La2Pd3AgSb4 (space group P-4m2) / r²SCAN / unscreened Drude plasma frequency ħω_p 3.34 eV / minimum principal-axis bare plasma energy ħω_p,min 2.97 eV / first (lowest) plasmon energy 13.77 eV / solar energy absorption of an opaque layer 47 % / luminous transmittance of a 10 nm thick film 25 % / bandwidth of hyperbolic dispersion 0.00 eV